Calculated properties

AM05 predicts that Ga2AuLa [R-3m] has a cell volume V (hexagonal axes, 12 atoms) of 256.9 Å³.

r2SCAN+rVV10 gives zinc indium sulfide [P2_1/m] a cell volume V (Z = 2) of 320.0 Å³ and a volume per atom of 22.86 Å³.